BaSrMgP$_{2}$ (Cmc2$_{1}$) was studied in r²SCAN and r²SCAN+rVV10, where its highest polar LO phonon frequency equals 357 1/cm. MgSn(BO$_{3}$)$_{2}$ (R-3) was studied in r²SCAN, where its K/μ equals 1.69, its longitudinal wave velocity equals 7.80 km s⁻¹, its transverse speed of sound equals 4.49 km s⁻¹, its mean sound speed equals 4.98 km s⁻¹, its Θ$_{D}$ equals 699 K and its theoretical minimum κ$_{L}$ equals 2.1 W m-1 K-1. Within r²SCAN+rVV10, the Au(111)/ML GaTe contact is found to have an unrelaxed work of separation W$_{sep}$ of 0.641 J m⁻², an interlayer spacing at the contact of 2.78 Å, a work function Φ of the contact of 5.12 eV and a change in vacuum level upon adsorption of the 2D material of -0.963 eV. WMoSi2C4 (P3m1) (+2% uniaxial strain along [0001], other dimensions held) was studied in r²SCAN (remark: without LO-TO splitting), where its maximum zone-center phonon frequency (no LO-TO splitting) equals 782 1/cm. ScSbTe (P4/nmm) (on the lattice of ScSbSe) was studied in PBEsol, where its density of states N(E) averaged over approximately E$_{F}$ ± 0.2 eV equals 0.363 states/eV per atom, its Drude ħω_p (rms average over x, y and z) equals 5.083 eV, its Drude plasma frequency for light polarized in the basal plane equals 5.951 eV, its ħω_p,c equals 2.586 eV, its directionally averaged resistivity–mean free path product equals 15.63 10⁻¹⁶ Ω m² and its ρλ figure of merit for basal-plane transport equals 11.72 10⁻¹⁶ Ω m². The (10-10) surface plane of kagome CoSn (terminated by CoSn over Sn) was studied in r²SCAN, where its work function equals 4.32 eV. Within r²SCAN, Sr4Th3PuN8 (#166) is found to have a formation energy per atom of -1.47 eV atom⁻¹. Within r²SCAN, ZrAuZn$_{11}$ (C2/m) is found to have a CIELAB lightness L* of 79, a colour parameter a* of 4, a CIELAB yellow-blue coordinate b* of -2 and a C* (CIELAB color) of 4. Within r²SCAN+U, PmMo$_{3}$(BO$_{3}$)$_{4}$ (R32) is found to have a formation energy per atom of -2.61 eV atom⁻¹. YAgCdCl$_{6}$ (P-31c) was studied in r²SCAN+rVV10, where its in-plane electron effective mass m*$_{ab}$ equals 0.42 m0 and its electron effective mass along c equals 0.51 m0. Within r²SCAN, ZrPdCuZn (F-43m) is found to have a zirconium 4d density of states at the Fermi energy per eV per zirconium atom of 1.62, a palladium 4d density of states at the Fermi energy per eV per palladium atom of 0.28, a copper 3d density of states at the Fermi energy per eV per copper atom of 0.22 and a zinc 3d density of states at the Fermi energy per eV per zinc atom of 0.011. Within MACE-MPA-0 (machine-learned potential), MoAlB$_{4}$ (P6/mmm) is found to have an incompressibility of 323 GPa. HfMnNi$_{6}$ (P6$_{3}$/mmc) was studied in r²SCAN, where its DOS at E$_{F}$ with SOC equals 0.68 per eV per atom and its SOC-corrected cohesive energy equals 4.88 eV atom⁻¹. NaCr3Se3 (P63/m) was studied in r²SCAN, where its distance between the nearest chromium and selenium atoms equals 2.54 Å and its distance between the nearest sodium and selenium atoms equals 3.28 Å. Within r²SCAN+rVV10, CdC$_{4}$N$_{2}$H$_{4}$Cl$_{2}$ (C2/m) is found to have a formation energy relative to the convex hull of 196 meV atom⁻¹, a cohesive energy of the solid of 4.47 eV atom⁻¹ and a D$_{calc}$ of 2.67 g/cm^3. Within r²SCAN+rVV10, Pnma Ir$_{2}$Si(010) deposited on Fm-3m CsF(110) (remark: this method failed a lab check: work of separation) is found to have an ideal work of separation (W$_{sep}$) of 0.717 J m⁻².